Crystal & Symmetry & Functional & Density of states at the Fermi energy [per eV per atom] \\
\hline
Ga2 La2 O1 Sc2 & I4/mmm & DFT (r2SCAN) & 0.33 \\
Au1 Cu6 Zn2 & C2/m & DFT (r2SCAN) & 0.27 \\
As1 Hf1 P1 Zr1 & P6_3mc & DFT (r2SCAN) & 0.25 \\
Ga3 Pd1 Sn4 Sr2 & P-4m2 & DFT (r2SCAN) & 0.40 \\
Al8 Hf1 Sc3 & P3m1 & DFT (r2SCAN) & 0.47 \\
Ag3 Cl8 Cr1 & C222 & r2SCAN+U+rVV10 & 0.55 \\
Mn2 Ta1 Te6 & C2/m & r2SCAN+rVV10 & 0.39 \\
Mg1 Nd1 Ni4 & F-43m & DFT (r2SCAN) & 0.56 \\
Bi1 C4 Ti6 & Cmcm & DFT (r2SCAN) & 0.31 \\
Al3 Au2 Sr1 & C2/m & DFT (r2SCAN) & 0.43 \\
Ga2 Mg5 Sr1 & Immm & DFT (r2SCAN) & 0.38 \\
K8 O8 Rh3 & C2/m & DFT (r2SCAN) & 0.64 \\
O12 Rb2 Sb3 U1 & R-3m & DFT (r2SCAN) & 0.36 \\
VAuGa & P21/m & DFT (r2SCAN) & 0.27 \\
Ni1 Pd4 Zn1 & P4/mmm & DFT (r2SCAN) & 0.56 \\
Hf1 Mo1 Rh1 Zr1 & P4mm & DFT (r2SCAN) & 0.81 \\
ErRh2B2C & I4/mmm & DFT (r2SCAN) & 0.33 \\
Al1 Pd5 Zr1 & P4/mmm & DFT (r2SCAN) & 0.16 \\
Cu3 Ni4 O12 Y1 & Im-3 & r2SCAN+U & 0.17 \\
Al3 Ga2 Zn1 & P-1 & DFT (r2SCAN) & 0.35 \\
Ga1 Ru3 Y3 & Cmcm & DFT (r2SCAN) & 0.61 \\
Y2Ni9Ga & Cmmm & DFT (r2SCAN) & 0.72 \\
Ti2FeIrSb2 & R3m & DFT (r2SCAN) & 0.39 \\
La2SnSe & I41/amd & r2SCAN+rVV10 & 0.22 \\